| Formula | Space group | System | Method | Lowest optical phonon frequency at Γ (imaginary shown as negative) [cm-1] |
|---|---|---|---|---|
| N5 Sc1 Y4 | I4/m | in the ScIn₄N₅ lattice | PET-MAD-S 1.6 (machine-learned potential) | 204.7 |
| Ga1 O4 Sr2 | I4/mmm | - | SevenNet-0 (machine-learned potential) | 97.32 |